SevenNet-l3i5+D3(BJ) (machine-learned potential) predicts that Li6Sn2SiF18 (#143) has a unit cell volume (27 atoms) of 298.9 Å³ and a volume per atom of 11.07 Å³.